Simulation summary

According to HSE06, Si2O(PO4)2 in P1 has a calculated least direct gap of 7.76 eV.

According to PBEsol, Ba2YZrO6 in C2/m (+2.25% biaxial strain in the (010) plane) has a volume of 16 Å³ per atom.

At the rVV10 level, ZrTiSe3Te in P3m1 shows a lowest optical phonon at the zone centre (negative if imaginary) of 26.62 cm⁻¹.

At the r²SCAN level, KNpO5C in P63/mmc shows a formation energy of -2.5 eV per atom.

According to r²SCAN, GaHf2 in I4/mcm has a superconducting gap of 0.23 meV, a gap spread of 50 %, a London penetration depth of 59 nm, a coherence length of 220 nm, a Sommerfeld coefficient with phonon enhancement of 9.8 mJ/(K² mol of formula units) and a states of both spins at Fermi level of 0.89 per eV per atom.

At the r²SCAN level, B2AsP in P-4m2 shows a volume of 13 Å³ per atom.

According to PET-OMat-S (machine-learned potential), MnLiK2H6 in P-3m1 has a bulk modulus of 15 GPa.

According to rVV10, zirconium diselenide in P63mc (on the lattice of TiSe2) has a lowest optical phonon at the zone centre (negative if imaginary) of 28.43 cm⁻¹.

According to AM05, GaFeMn2 in P4/mmm has a density of states within about 0.2 eV of the Fermi level of 0.863 states/eV per atom, a mean Fermi velocity of 2.417 10⁵ m/s, a spin polarisation near the Fermi level of -1.18 % and a largest spin moment on one atom of 1.895 μB.

At the MS1 level, NbZrC2 in P-3m1 shows a formation energy of -0.7 eV per atom.

At the LDA level, a sheet of ZrVS2Se2 in P2/m (2 layers) shows a density of states within about 0.2 eV of the Fermi level of 0.646 states/eV per atom, a spin polarisation near the Fermi level of 72.93 % and a largest spin moment on one atom of 0.875 μB.

According to r²SCAN, SnRh4Mg3 in R-3m has a volume of 15 Å³ per atom.